Computed values

At the PET-OMat-S (machine-learned potential) level, Rh6Ni5Pt3 (space group Amm2, orthorhombic) shows a transverse sound velocity vt of the polycrystalline aggregate of 2.736 km/s and a Debye characteristic temperature from elastic data of 383.5 K.

According to r²SCAN+rVV10, tetragonal lutetium phosphate (110) with a cubic TmAu(111) overlayer (remark: this method failed a lab check: work of separation) has a work of separation (WoS) of 1.19 J/m2.

At the DD-RSH-CAM level, Nb-site Sn (SnNb) in ζ-niobium pentoxide (remark: further charges may be stable) shows a zero-phonon line energy E_ZPL for capture of an electron by the defect with charge 0 of 2.94 eV, a lattice reorganization energy λ (e⁻ capture, initial q = 0) of 1.68 eV, a mean energy of the phonons coupled to electron capture by a center of charge 0 of 50 meV, a Huang–Rhys factor S (lower bound, electron capture, q = 0) of 33.6, a classical CC-diagram barrier to nonradiative electron trapping by a defect of charge 0 of 0.24 eV and an emission peak energy for radiative electron capture in charge state 0 of 1.26 eV.

According to r²SCAN, the (110) surface of CuTe2 (space group Pa-3) (ending in CuTe over Te) has a vacuum work function of 5.06 eV.